First-principles data

* Al<sub>4</sub>CaSc in F-43m: r²SCAN unscreened plasma energy of free electrons 4.52 eV, lowest plasmon 14.11 eV, sunlight absorbed by an opaque piece 39 %, daylight through a 10 nm film 14 %, mean interband ε2 from 800 to 2500 nm 33
* NiPdV<sub>6</sub> in Pm-3: r²SCAN unscreened plasma energy of free electrons 2.42 eV, least unscreened plasma energy over polarisations 2.17 eV, lowest plasmon 11.15 eV, plasmonic quality −ε1/ε2 at 633 nm 0.38, sunlight absorbed by an opaque piece 33 %, daylight through a 10 nm film 14 %
* AuGe<sub>4</sub>La<sub>2</sub>Pt in Amm2: r²SCAN unscreened plasma energy of free electrons 3.39 eV, least unscreened plasma energy over polarisations 2.49 eV, lowest plasmon 13.22 eV, sunlight absorbed by an opaque piece 42 %, daylight through a 10 nm film 26 %, width of hyperbolic range 0.00 eV
* WCr in Imma: r²SCAN unscreened plasma energy of free electrons 4.45 eV, least unscreened plasma energy over polarisations 3.97 eV, lowest plasmon 11.04 eV, sunlight absorbed by an opaque piece 38 %, daylight through a 10 nm film 13 %, width of hyperbolic range 0.00 eV
* Sb<sub>2</sub>YZr in R-3m: r2SCAN+rVV10 unscreened plasma energy of free electrons 4.02 eV, least unscreened plasma energy over polarisations 3.81 eV, lowest plasmon 15.87 eV, sunlight absorbed by an opaque piece 55 %, daylight through a 10 nm film 34 %, width of hyperbolic range 0.00 eV
* HfPdZn<sub>2</sub> in F-43m: r²SCAN unscreened plasma energy of free electrons 4.25 eV, lowest plasmon 13.94 eV, interband onset 0.49 eV, plasmonic quality −ε1/ε2 at 633 nm 0.48, sunlight absorbed by an opaque piece 45 %, daylight through a 10 nm film 39 %
* Ba<sub>2</sub>CuGa in P2<sub>1</sub>/m: r²SCAN unscreened plasma energy of free electrons 1.94 eV, least unscreened plasma energy over polarisations 1.41 eV, lowest plasmon 8.38 eV, sunlight absorbed by an opaque piece 49 %, daylight through a 10 nm film 31 %, width of hyperbolic range 0.00 eV
* Ga<sub>2</sub>PtSc<sub>3</sub> in P4/mmm: r²SCAN unscreened plasma energy of free electrons 3.73 eV, least unscreened plasma energy over polarisations 3.16 eV, lowest plasmon 13.81 eV, plasmonic quality −ε1/ε2 at 633 nm 0.19, sunlight absorbed by an opaque piece 41 %, daylight through a 10 nm film 25 %